InCl2Br (C2/m) by rVV10 -> conventional cell volume (16 atoms) 455.0 Å³
PaCo4Sn (R3m) by r2SCAN -> unit cell volume (hexagonal axes) 268.7 Å³, number of atoms in the cell 18
Li2GeBr4 (Fmm2) by r2SCAN -> volume of the conventional unit cell 707.8 Å³, number of formula units Z 4, volume per atom 25.28 Å³
RbAg3Mg4Sb4 (I4mm) by PET-OMAD-S (machine-learned potential) -> conventional cell volume 725.1 Å³, number of formula units Z 2
SbSe (P-3m1) by r2SCAN+D3(BJ) -> unit cell volume 333.6 Å³, number of atoms in the cell 12
Fe6ZnGe (P4/mmm) by PBEsol -> unit-cell volume 92.52 Å³, number of formula units Z 1, volume per atom 11.56 Å³
Sr3MgFe2O6 (P4/mmm) by PBEsol -> cell volume V 158.0 Å³, number of formula units Z 1
Cs3RbAl4Cl16 (Pmn21) by r2SCAN -> unit-cell volume (48 atoms) 1546 Å³
NaCaP (Pnma) by r2SCAN+rVV10 -> conventional cell volume (12 atoms) 292.1 Å³
Ba3Y2S6 (I4/mmm) by PBE -> volume of the unit cell 685.1 Å³, number of atoms in the cell 22
CuMgMo2N3 (P1) by r2SCAN -> cell volume 723.1 Å³, number of atoms in the cell 70
GaAl3Bi4 (P-4m2) by PBEsol -> volume of the conventional unit cell 255.9 Å³, number of formula units Z 1, volume per atom 31.99 Å³
langasite (P3) by r2SCAN -> volume of the unit cell (Z = 1) 294.9 Å³
RbMgAuTe2 (Cmme) by r2SCAN+rVV10 -> cell volume V (20 atoms) 666.4 Å³, volume per atom 33.32 Å³
CrRu5Si4 (P4/mmm) by PBEsol (remark: not the ground state) -> cell volume V 124.0 Å³, number of formula units Z 1, volume per atom 12.40 Å³
GeP2O6F2 (P-3) by r2SCAN+D3(BJ) -> unit cell volume (Z = 1) 129.8 Å³
C2H24Co2N22O8 (P-1) by r2SCAN+rVV10 -> conventional cell volume (Z = 1) 486.6 Å³
ScAs2S4I (P4/mmm) by r2SCAN -> unit cell volume (Z = 1) 218.7 Å³
NbPt2 (Immm) by PBEsol -> volume of the unit cell 93.09 Å³, number of formula units Z 2
VCo3Be2 (P-3m1) by r2SCAN -> conventional cell volume 57.42 Å³, number of formula units Z 1, volume per atom 9.570 Å³
LaAuSb (P63mc) by HSE06 -> cell volume (Z = 2) 161.7 Å³, volume per atom 26.96 Å³
AuAgIn4 (P4/mmm) by HISS -> unit-cell volume (6 atoms) 142.1 Å³, volume per atom 23.68 Å³
C11b molybdenum disilicide by PBEsol -> unit cell volume (Z = 2) 79.87 Å³
Sr4Ca4Mn5Fe3O24 (P1) by r2SCAN+U -> unit cell volume (Z = 1) 434.0 Å³